Q: What does PET-OMAD-S (machine-learned potential) give for ZrTi2B6 (space group R-3m, No. 166)?
A: The mean coefficient of linear thermal expansion at room temperature is 3.970 10⁻⁶/K, the thermodynamic Grüneisen parameter γth at room temperature is 0.949, the constant-pressure heat capacity at room temperature is 139.32 J/(mol K) and the S_298.15 is 95.76 J/(mol K).

Q: What does PBEsol give for Heusler YPd2In?
A: The lowest Γ-point phonon frequency excluding acoustic modes (imaginary reported as negative) is 81.01 cm⁻¹, the mean coefficient of linear thermal expansion at room temperature is 15.31 10⁻⁶/K, the thermodynamic Grüneisen parameter γth at room temperature is 2.502, the constant-pressure heat capacity at room temperature is 102.00 J/(mol K) and the S_298.15 is 174.96 J/(mol K).

Q: What does r²SCAN, harmonic give for Sr2GaSbO6 (space group R-3, No. 148)?
A: The r2SCAN ratio of the top to the bottom of the first phonon gap (1 if gapless) is 1.09, the zero-point energy (r2SCAN) is 59.4 meV per atom, the vibrational contribution to the entropy at 298 K using the r²SCAN functional is 219 J/(mol K) and the harmonic heat capacity CV at 298 K (r2SCAN) is 200 J/(mol K).

Task: estimate the r²SCAN, harmonic, at constant volume result for Li2PbGeS4 (space group P4_122, No. 91).
Answer: harmonic heat capacity CV at 298 K (r2SCAN) 184.8 J/(mol K)